First-principles data

Task: estimate the DD-RSH-CAM result for a selenium-on-indium antisite defect (Se_In) in InAsSe3 (space group C2/m) (remark: further charges may be stable).
Answer: (-/+) charge transition level above the VBM 0.53 eV and (-/+) charge transition level below the CBM 0.67 eV

Q: What does r2SCAN meta-GGA give for Ca3Rh4Ga4 (space group I-43m)?
A: The bulk modulus B is 101 GPa.

Task: estimate the r2SCAN meta-GGA result for SrHfF6 (space group R-3m).
Answer: electron band mass 0.79 mₑ

Q: What does r2SCAN meta-GGA give for Ti2NiAu (space group P4mm)?
A: The formation energy is -0.37 eV/atom.